Computed values

Crystal & Space group & Case & Method & Remark & Result \\
\hline
Al$_{5}$ScN$_{6}$ & P$\bar{4}$m2, #115 & +1.6% biaxial strain in the (110) plane, other dimensions held & PET-MAD-S 1.6 (machine-learned potential) & - & total energy per atom referenced to zero strain 7.202 meV per atom; average in-plane stress (σ$_{xx}$ + σ$_{yy}$)/2 (tensile > 0) 6.264 GPa \\
NbLu$_{2}$LiO$_{6}$ & P2$_{1}$/c, #14 & -1.6% biaxial strain in the (010) plane & r2SCAN & - & total energy per atom referenced to zero strain 3.168 meV per atom; average in-plane stress (σ$_{xx}$ + σ$_{yy}$)/2 (tensile > 0) -2.783 GPa \\
Ga$_{5}$InAl$_{2}$As$_{7}$Sb & Pm, #6 & -1% uniaxial strain along [001] & MACE-MPA-0 (machine-learned potential) & - & total energy per atom referenced to zero strain 0.739 meV per atom; longitudinal stress in uniaxial tension (+) or compression (−) -0.948 GPa \\
Ni$_{2}$Y$_{7}$TeSe & Imm2, #44 & -0.5% uniaxial strain along [001] & r2SCAN & - & total energy per atom referenced to zero strain 0.125 meV per atom; longitudinal stress in uniaxial tension (+) or compression (−) -0.348 GPa \\
tetragonal Ni$_{3}$Ta & - & +1.2% biaxial strain in the (100) plane & PET-OMat-S (machine-learned potential) & - & total energy per atom referenced to zero strain 2.658 meV per atom; average in-plane stress (σ$_{xx}$ + σ$_{yy}$)/2 (tensile > 0) 2.800 GPa \\
Ag$_{2}$LiSbS$_{4}$ & I$\bar{4}$, #82 & +1% uniaxial strain along [110], other dimensions held & SOGGA11 & - & total energy per atom referenced to zero strain 0.122 meV per atom; longitudinal stress in uniaxial tension (+) or compression (−) 0.463 GPa \\
AlNiCo$_{2}$ & Fm$\bar{3}$m, #225 & +0.8% uniaxial strain along [111] & MEAM (force field) & - & total energy per atom referenced to zero strain 0.807 meV per atom; longitudinal stress in uniaxial tension (+) or compression (−) 2.826 GPa \\
Al$_{2}$Ag$_{3}$Sr & P6/mmm, #191 & +3% uniaxial strain along [0001], other dimensions held & PBEsol & doubtful & total energy per atom referenced to zero strain 7.776 meV per atom \\
Ga$_{4}$NP$_{3}$ & P3m1, #156 & -1% uniaxial strain along [1-100] & PBEsol & - & total energy per atom referenced to zero strain 0.667 meV per atom; longitudinal stress in uniaxial tension (+) or compression (−) -1.293 GPa \\
Sc$_{4}$Se$_{3}$Te$_{3}$ & R$\bar{3}$m, #166 & +1.5% biaxial strain in the (0001) plane & SevenNet-0+D3(BJ) (machine-learned potential) & - & total energy per atom referenced to zero strain 2.392 meV per atom; average in-plane stress (σ$_{xx}$ + σ$_{yy}$)/2 (tensile > 0) 0.991 GPa \\
Al$_{3}$NPAs & Imm2, #44 & -3% biaxial strain in the (001) plane & r2SCAN & - & total energy per atom referenced to zero strain 16.61 meV per atom; average in-plane stress (σ$_{xx}$ + σ$_{yy}$)/2 (tensile > 0) -5.304 GPa \\
SnAuLa & P6$_{3}$mc, #186 & +1% biaxial strain in the (0001) plane & PBEsol & - & total energy per atom referenced to zero strain 2.411 meV per atom; average in-plane stress (σ$_{xx}$ + σ$_{yy}$)/2 (tensile > 0) 1.527 GPa \\
Ni$_{4}$ZrTi$_{2}$Sb$_{4}$ & I$\bar{4}$2m, #121 & +4.5% shear strain between [100] and [001] & PET-OMat-S (machine-learned potential) & - & total energy per atom referenced to zero strain 6.375 meV per atom; shear stress component 2.358 GPa \\
B7P2As3Sb2 & R3m & +3.6% biaxial strain in the (11-20) plane & PBEsol & doubtful: two programs disagree under PBEsol & total energy per atom referenced to zero strain 36.26 meV per atom \\
Ta$_{3}$B$_{2}$ & P4/mbm, #127 & -4.5% biaxial strain in the (110) plane & MACE-MPA-0 (machine-learned potential) & - & total energy per atom referenced to zero strain 104.9 meV per atom; average in-plane stress (σ$_{xx}$ + σ$_{yy}$)/2 (tensile > 0) -30.20 GPa \\
CuNiRhHf & Pmmm, #47 & +1.6% biaxial strain in the (001) plane & LDA & doubtful & total energy per atom referenced to zero strain 6.490 meV per atom \\